CuZrF6 in P-1 / DFT-r2SCAN / volume of the conventional unit cell: 111.9 Å³ / number of atoms in the cell: 8 / volume per atom: 13.98 Å³
Bi5SbTe9 in Cm / PBE+D3(BJ) / unit-cell volume: 998.9 Å³ / number of formula units Z: 2 / volume per atom: 33.30 Å³
Zr2N in R-3m / DFT-PBEsol / cell volume V (hexagonal axes): 143.4 Å³ / number of atoms in the cell: 9
Ba2W2N5 in C2/m / DFT-r2SCAN / unit-cell volume: 303.3 Å³ / number of formula units Z: 2
2H-SiC in P63mc / GFN1-xTB (tight binding) / volume of the conventional unit cell: 45.27 Å³ / number of formula units Z: 2
Sr3CaS2Cl4 in Pm / r2SCAN+D3(BJ) / unit cell volume: 286.0 Å³ / number of formula units Z: 1
MnIr2Al4 in R-3m / DFT-HSE06 / volume of the unit cell (hexagonal axes): 314.8 Å³ / number of formula units Z: 3
WHfMoO6 in P1 / DFT-PBEsol (remark: not the ground state) / unit cell volume: 165.3 Å³ / number of formula units Z: 1 / volume per atom: 18.36 Å³
Ca5In4Sn in P4/mmm / DFT-r2SCAN / cell volume (10 atoms): 283.1 Å³
NaSnCl3 in Cmc21 / r2SCAN+rVV10 / unit-cell volume: 547.0 Å³ / number of atoms in the cell: 20 / volume per atom: 27.35 Å³
AuIrS2 in R-3m / DFT-PBEsol / unit cell volume (hexagonal axes, 12 atoms): 227.0 Å³
TiAl2B6 in P6/mmm / DFT-r2SCAN / conventional cell volume (Z = 3): 228.7 Å³